Within r²SCAN, Cd2Ge2AsP3 (C2) is found to have a unit cell volume of 369.9 Å³ and a number of formula units Z of 2.
Dy4O4(BO3)Cl (P2_1/c, #14) was studied in r2SCAN+rVV10, where its unit cell volume equals 716.6 Å³ and its number of atoms in the cell equals 52.
Sc2AlN3 (P-3m1) was studied in LDA, where its unit cell volume (Z = 1) equals 59.56 Å³.
MgZnO2 (P3m1, #156) was studied in PET-OMAD-S (machine-learned potential), where its unit cell volume equals 47.43 Å³ and its number of atoms in the cell equals 4.
Within PBEsol, Rb2ThPbSeS3 (Pm, #6) is found to have a unit cell volume of 241.0 Å³ and a number of atoms in the cell of 8.
Within r²SCAN, TlOs(PO4)2 (P-3, #147) is found to have a unit cell volume of 174.2 Å³ and a number of atoms in the cell of 12.
Ni3Zn3Ga (R-3m, #166) was studied in PBEsol, where its unit cell volume (hexagonal axes) equals 269.5 Å³ and its number of formula units Z equals 3.
chalcopyrite GaAlN2 was studied in r²SCAN, where its unit cell volume (16 atoms) equals 174.5 Å³ and its volume per atom equals 10.91 Å³.